CaCo2In9 [P6/mmm] by DFT (r2SCAN) → magnetic moment per formula unit 0.00 μB
Fe3GaGe2 [P6/mmm] by rMS-RPBEl (remark: other calculations of this phase find no net moment) → magnetic moment per formula unit 4.81 μB
Li4O [P4/nmm] by DFT (r2SCAN) → magnetic moment per formula unit 0.00 μB
S4SiZr [C2/m] by vdW-DF-cx → magnetic moment per formula unit 0.00 μB
Mn4SeTe3 [P4mm] by PBE+D3(BJ) (remark: not the ground state) → magnetic moment per formula unit 6.07 μB
Pd2Sc7Te2 [Imm2] by revTPSS → magnetic moment per formula unit 0.00 μB
Na4TeO5 [P-1] by DFT (r2SCAN) → magnetic moment per formula unit 0.00 μB
Na2UO4 (sodium monouranate) [Pbam] by hybrid DFT (HSE06) → magnetic moment per formula unit 0.00 μB
Fe2InSc8 [Imm2] by DFT (r2SCAN) → magnetic moment per formula unit 0.00 μB
hexagonal BaFeO3 by r2SCAN+U → magnetic moment per formula unit 0.00 μB
FeNiAl2 [Pmmm] by DFT (r2SCAN) → magnetic moment per formula unit 0.00 μB
As7MoRe2 [Cmce] by r2SCAN+rVV10 → magnetic moment per formula unit 0.00 μB
Bi3TiNbO9 (bismuth titanium niobate) [P21] by r2SCAN+rVV10 → magnetic moment per formula unit 0.00 μB
Ba3MgCdSb2Te2 [R3m] by r2SCAN+rVV10 → magnetic moment per formula unit 0.00 μB
K2HfCl6 (potassium hexachlorohafnate) [P21/c] by r2SCAN+rVV10 → magnetic moment per formula unit 0.00 μB
Sc4FePd3Sb4 [P-43m] by r2SCAN+rVV10 → magnetic moment per formula unit 1.73 μB
AsFeP3 [P21] by r2SCAN+rVV10 → magnetic moment per formula unit 0.00 μB
α-antimony(III) telluride by r2SCAN+rVV10 → magnetic moment per formula unit 0.00 μB
Ca3Al2Si3O12 [Ia-3d] by r2SCAN+rVV10 → magnetic moment per formula unit 0.00 μB
YAl2N3 [Cmc21] by DFT (r2SCAN) → magnetic moment per formula unit 0.00 μB
Ti2N (dititanium nitride) [P-3m1] by DFT (r2SCAN) → magnetic moment per formula unit 0.4 μB
ZnCN2 (zinc cyanamide) [P63/mmc] by r2SCAN+D4 → magnetic moment per formula unit 0.00 μB
Mo2S8TiV [P-1] by DFT (PBE) (remark: another spin order may be lower) → magnetic moment per formula unit 0.77 μB
Cs2MnO3 [C2/c] by r2SCAN+U → magnetic moment per formula unit 0.00 μB
Ga16Mn6Os7 [Fm-3m] by DFT (PBE) (remark: another spin order may be lower) → magnetic moment per formula unit 17.95 μB
Co4CsGe4Th [P4/mmm] by DFT (r2SCAN) → magnetic moment per formula unit 0.00 μB
CdFe2N4Si [Pmn21] by DFT (r2SCAN) → magnetic moment per formula unit 0.00 μB
Cl3N3SiZr2 [P31m] by r2SCAN+rVV10 → magnetic moment per formula unit 0.00 μB
AsGaS3 [Cmc21] by rev-vdW-DF2 → magnetic moment per formula unit 0.00 μB
AsBMnO [Pmc21] by TM → magnetic moment per formula unit 0.00 μB
ScHfCo4 [F-43m] by DFT (r2SCAN) → magnetic moment per formula unit 4.11 μB
Ag8In3 [P21/m] by DFT (r2SCAN) → magnetic moment per formula unit 0.00 μB